Task: estimate the r2SCAN meta-GGA result for beta-VO(PO4) (Pnma).
Answer: average phonon frequency of the V atoms 370 cm-1, average phonon frequency of the P atoms 629 cm-1 and average phonon frequency of the O atoms 507 cm-1

Task: estimate the r2SCAN+rVV10 result for Sn3SeS3 (P21/m).
Answer: average phonon frequency of the Sn atoms 101 cm-1, average phonon frequency of the Se atoms 133 cm-1 and average phonon frequency of the S atoms 210 cm-1

Q: What does r2SCAN+rVV10 give for ThP2S6 (P4_2/m, no. 84)?
A: The average phonon frequency of the Th atoms is 93 cm-1, the average phonon frequency of the P atoms is 413 cm-1 and the average phonon frequency of the S atoms is 245 cm-1.

Q: What does r2SCAN+U give for FeRbCl3 (C2/c, no. 15)?
A: The average phonon frequency of the Rb atoms is 51 cm-1, the average phonon frequency of the Fe atoms is 157 cm-1 and the average phonon frequency of the Cl atoms is 152 cm-1.

Task: estimate the r2SCAN meta-GGA result for CrYOTe2 (C2/m, no. 12).
Answer: average phonon frequency of the Y atoms 143 cm-1, average phonon frequency of the Cr atoms 199 cm-1, average phonon frequency of the O atoms 386 cm-1 and average phonon frequency of the Te atoms 105 cm-1

Task: estimate the r2SCAN meta-GGA result for VN (I41md).
Answer: average phonon frequency of the V atoms 369 cm-1 and average phonon frequency of the N atoms 583 cm-1

Q: What does r2SCAN meta-GGA give for Ho2Na2B2TeO10 (P2_1/c, no. 14)?
A: The average phonon frequency of the Na atoms is 167 cm-1, the average phonon frequency of the Ho atoms is 145 cm-1, the average phonon frequency of the B atoms is 901 cm-1, the average phonon frequency of the Te atoms is 262 cm-1 and the average phonon frequency of the O atoms is 482 cm-1.

Task: estimate the r2SCAN meta-GGA result for MnV3S8 (P63mc).
Answer: average phonon frequency of the Mn atoms 206 cm-1, average phonon frequency of the V atoms 205 cm-1 and average phonon frequency of the S atoms 248 cm-1

Q: What does r2SCAN+U give for In2Nb6VCl18 (R-3)?
A: The average phonon frequency of the In atoms is 28 cm-1, the average phonon frequency of the Nb atoms is 212 cm-1, the average phonon frequency of the V atoms is 172 cm-1 and the average phonon frequency of the Cl atoms is 199 cm-1.

Task: estimate the r2SCAN+rVV10 result for HgCu2GeTe3S (Cm, no. 8).
Answer: average phonon frequency of the Cu atoms 122 cm-1, average phonon frequency of the Hg atoms 59 cm-1, average phonon frequency of the Ge atoms 179 cm-1, average phonon frequency of the Te atoms 116 cm-1 and average phonon frequency of the S atoms 251 cm-1

Task: estimate the r2SCAN meta-GGA result for CuZrGeAs (P4/nmm, no. 129).
Answer: average phonon frequency of the Zr atoms 172 cm-1, average phonon frequency of the Cu atoms 134 cm-1, average phonon frequency of the Ge atoms 174 cm-1 and average phonon frequency of the As atoms 181 cm-1

Q: What does r2SCAN meta-GGA give for ZnNa6S4 (P6_3mc, no. 186)?
A: The average phonon frequency of the Na atoms is 160 cm-1, the average phonon frequency of the Zn atoms is 149 cm-1 and the average phonon frequency of the S atoms is 199 cm-1.

Q: What does r2SCAN meta-GGA give for CrInMnSe3 (Cmcm, no. 63)?
A: The average phonon frequency of the Mn atoms is 160 cm-1, the average phonon frequency of the In atoms is 54 cm-1, the average phonon frequency of the Cr atoms is 186 cm-1 and the average phonon frequency of the Se atoms is 135 cm-1.

Q: What does r2SCAN meta-GGA give for blue gold (In2Au)?
A: The average phonon frequency of the Au atoms is 81 cm-1 and the average phonon frequency of the In atoms is 102 cm-1.

Q: What does r2SCAN meta-GGA give for La2N2Se (C2/c, no. 15)?
A: The average phonon frequency of the La atoms is 123 cm-1, the average phonon frequency of the N atoms is 459 cm-1 and the average phonon frequency of the Se atoms is 135 cm-1.

Q: What does r2SCAN meta-GGA give for TcTi (Pm-3m, no. 221)?
A: The average phonon frequency of the Ti atoms is 235 cm-1 and the average phonon frequency of the Tc atoms is 174 cm-1.

Task: estimate the r2SCAN meta-GGA result for GaAuS2 (R-3m, no. 166).
Answer: average phonon frequency of the Au atoms 72 cm-1, average phonon frequency of the Ga atoms 152 cm-1 and average phonon frequency of the S atoms 291 cm-1

Task: estimate the r2SCAN meta-GGA result for Tm2SrO4 (Pnma, no. 62).
Answer: average phonon frequency of the Sr atoms 146 cm-1, average phonon frequency of the Tm atoms 144 cm-1 and average phonon frequency of the O atoms 392 cm-1

Task: estimate the r2SCAN meta-GGA result for Al2CuO4 (Cm, no. 8).
Answer: average phonon frequency of the Cu atoms 194 cm-1, average phonon frequency of the Al atoms 418 cm-1 and average phonon frequency of the O atoms 493 cm-1

Q: What does r2SCAN meta-GGA give for Ca3CoC3N3 (P6_3/m, no. 176)?
A: The average phonon frequency of the Ca atoms is 181 cm-1, the average phonon frequency of the Co atoms is 286 cm-1, the average phonon frequency of the C atoms is 736 cm-1 and the average phonon frequency of the N atoms is 512 cm-1.

Q: What does r2SCAN meta-GGA give for MgCaSrSi2O7 (P2_1, no. 4)?
A: The average phonon frequency of the Sr atoms is 133 cm-1, the average phonon frequency of the Ca atoms is 186 cm-1, the average phonon frequency of the Mg atoms is 374 cm-1, the average phonon frequency of the Si atoms is 594 cm-1 and the average phonon frequency of the O atoms is 480 cm-1.

Task: estimate the r2SCAN+rVV10 result for GePO3F (P21/c).
Answer: average phonon frequency of the Ge atoms 174 cm-1, average phonon frequency of the P atoms 646 cm-1, average phonon frequency of the O atoms 507 cm-1 and average phonon frequency of the F atoms 366 cm-1

Q: What does r2SCAN meta-GGA give for RbMg(CO3)F (P-62m)?
A: The average phonon frequency of the Rb atoms is 86 cm-1, the average phonon frequency of the Mg atoms is 335 cm-1, the average phonon frequency of the C atoms is 1020 cm-1, the average phonon frequency of the O atoms is 491 cm-1 and the average phonon frequency of the F atoms is 263 cm-1.

Task: estimate the r2SCAN meta-GGA result for VCrMnS4 (Cm, no. 8).
Answer: average phonon frequency of the Mn atoms 178 cm-1, average phonon frequency of the Cr atoms 219 cm-1, average phonon frequency of the V atoms 198 cm-1 and average phonon frequency of the S atoms 260 cm-1